Formula  Space group  Functional  Result
AlAuS2  #156  DFT-PBEsol  unit cell volume (4 atoms) 70.84 Å³; volume per atom 17.71 Å³
ordered Sc0.5Al0.5N  #47  DFT-PBEsol  cell volume 117.7 Å³; number of atoms in the cell 12
AlCuNi4Se8  #216  PET-OMat-S (machine-learned potential)  unit cell volume 1068 Å³; number of atoms in the cell 56
Pt3Ag5  Cmmm  EAM (force field)  cell volume (Z = 2) 250.3 Å³; volume per atom 15.64 Å³
Ag2ScZr2S6  P-31m  DFT-r2SCAN  unit cell volume (11 atoms) 227.3 Å³
AsIn4N3  #156  DFT-PBE  cell volume V (Z = 1) 152.5 Å³; volume per atom 19.07 Å³
AlAsScTa  #6  DFT-PBE  cell volume (8 atoms) 141.1 Å³
CuGaIrZn  #119  PET-OMat-S (machine-learned potential)  unit-cell volume (8 atoms) 110.0 Å³; volume per atom 13.75 Å³
SSe2Zn3  #156  DFT-PBE  unit cell volume 329.5 Å³; number of formula units Z 2
KPbPt  #198  DFT-r2SCAN  unit-cell volume 392.2 Å³; number of atoms in the cell 12
Ga5In2N6Sb  #160  PET-OMat-S (machine-learned potential)  cell volume (hexagonal axes, Z = 3) 637.0 Å³; volume per atom 15.17 Å³
AsBr2Ca4P  #10  r²SCAN+SOC  unit cell volume (8 atoms) 221.8 Å³